Simulation summary

Al3Ti (space group Imm2) by DFT (PBE) -> cell volume V (Z = 2) 129.7 Å³
LiIO3 (space group P63) by DFT (PBEsol) -> volume of the unit cell (10 atoms) 128.0 Å³
CoNdB5O10 (space group P21/c) by r2SCAN+U -> unit cell volume 625.6 Å³, number of atoms in the cell 68
CaMg2PAs (space group Cm) by vdW-DF -> cell volume 236.0 Å³, number of formula units Z 2
C9H3I2NO2S (space group C2/c) by rVV10 -> volume of the unit cell 2118 Å³, number of atoms in the cell 144, volume per atom 14.71 Å³
CoMn (space group Pmma) by MEAM (force field) -> unit-cell volume 45.68 Å³, number of formula units Z 2
MnRh2Ga (space group I4/mmm) by r2SCAN meta-GGA -> unit cell volume 109.5 Å³, number of formula units Z 2, volume per atom 13.69 Å³
Na2BeSi2O6 (space group Fdd2) by r2SCAN meta-GGA -> cell volume 3047 Å³, number of atoms in the cell 264
Cu3CS4 (space group I-42m) by HSE06 hybrid DFT -> unit-cell volume (16 atoms) 249.3 Å³
PdRh7 (space group Fm-3m) by r2SCAN meta-GGA -> volume of the unit cell (Z = 4) 443.5 Å³
LiFeO2 (space group C2/m) by r2SCAN meta-GGA -> unit-cell volume (8 atoms) 72.70 Å³
PdBr2 (space group R-3m) by DFT-LDA -> cell volume (hexagonal axes) 197.7 Å³, number of atoms in the cell 9
CaSrSb2As2 (space group Pm) by MACE-MPA-0 (machine-learned potential) -> unit cell volume (6 atoms) 166.3 Å³, volume per atom 27.72 Å³
ordered Ge0.5Si0.5O2 (space group Cmmm) by CHGNet 0.3.0+D3(BJ) (machine-learned potential) -> cell volume (12 atoms) 104.3 Å³
MgSc5 (space group R-3m) by r2SCAN meta-GGA -> volume of the conventional unit cell (hexagonal axes, Z = 6) 889.6 Å³, volume per atom 24.71 Å³
Be3Li2GeN4 (space group C2/m) by r2SCAN meta-GGA -> cell volume V (40 atoms) 346.8 Å³, volume per atom 8.670 Å³